With PET-MAD-S 1.6 (machine-learned potential), we obtain for Ca2AlGaN2 (space group Ima2, orthorhombic) a conventional cell volume (48 atoms) of 765.1 Å³. With GGA-PBEsol, we obtain for Sc3GaC (space group Pm-3m) a conventional cell volume of 86.93 Å³ and a number of formula units Z of 1. With r²SCAN, we obtain for HfTiN2 (space group C2/m, monoclinic) a unit cell volume of 170.3 Å³ and a number of formula units Z of 4. Calculations on L12 Fe3Ga (space group Pm-3m) with r²SCAN yield a volume of the conventional unit cell (4 atoms) of 48.20 Å³. Calculations on Al8SbAs5Bi2 (space group I-42m, tetragonal) with PET-OMAD-S (machine-learned potential) yield a cell volume V of 820.7 Å³, a number of formula units Z of 2 and a volume per atom of 25.65 Å³. With r²SCAN, we obtain for Rb2NiH4 (space group I4/mmm, tetragonal) a unit cell volume of 277.3 Å³ and a number of formula units Z of 2. Calculations on CaRhBi2 (space group P4/nmm, tetragonal) with GGA-PBEsol yield a cell volume V (8 atoms) of 196.9 Å³. Calculations on cupric oxide (CuO) (space group P4_2/mmc, tetragonal) with RPBE yield a volume of the conventional unit cell (Z = 2) of 46.74 Å³ and a volume per atom of 11.69 Å³.